Computed values

sodium silver hafnium sulfide (NaAg3HfS4) in P-43m, #215 by HSE06 (on a learned potential's structures, which DFT didn't relax again where its forces were small, with any size correction from that potential's own relaxations, and in HSE06's lattice) → E_m(V_Ag) for 3D percolation (HSE06) 0.65 eV